Computed values

r2SCAN meta-GGA run on rorisite (CaFCl), under biaxial strain of -3% in the (001) plane finished: electron effective mass m* = 0.67 m_e
PBE+D3(BJ) run on rutile MgF2 (P42/mnm), at 6 GPa finished: electron effective mass m* = 0.53 m_e
r2SCAN meta-GGA run on vacancy-ordered double perovskite cesium tin(IV) chloride, under biaxial strain of -1% in the (001) plane finished: electron effective mass m* = 0.59 m_e
PBE+D3 run on bismuth telluride (Bi2Te3) (R-3m), free-standing 2D crystal, thickness of 2 layers finished: electron effective mass m* = 0.08 m_e
rSCAN run on zinc-blende aluminum phosphide (F-43m) finished: electron effective mass m* = 0.32 m_e
DFT (PBE) run on zinc-blende Si0.5Ge0.5, under biaxial strain of +1% in the (001) plane finished: electron effective mass m* = 0.28 m_e
DFT (PBEsol) run on SnCN2 (R-3m) finished: electron effective mass m* = 0.44 m_e
r2SCAN meta-GGA run on cesium tetrabromozincate (Cs2ZnBr4) (Pnma) finished: electron effective mass m* = 0.38 m_e